DFT results

* NiSnBr6 (space group P-31c, no. 163): r²SCAN+rVV10 formation energy -0.73 eV per atom
* ZrSnSSe3 (space group P3m1), at 0.5 GPa: rVV10 lowest optical phonon at the zone centre (negative if imaginary) 24.64 cm⁻¹